DFT results

Cs2KAm2Si4O14 (Cmmm) by r2SCAN meta-GGA -> Bader volume averaged over Cs sites 35.7 Å³, Bader volume averaged over K sites 17.7 Å³, Bader volume averaged over Am sites 15.3 Å³, Bader volume averaged over Si sites 2.8 Å³, Bader volume averaged over O sites 17.0 Å³
C12H15ClN2O2S (P-1) by r²SCAN+rVV10 -> abs(CQ) for Cl 66.7 MHz, highest Cl NQR frequency 33.4 MHz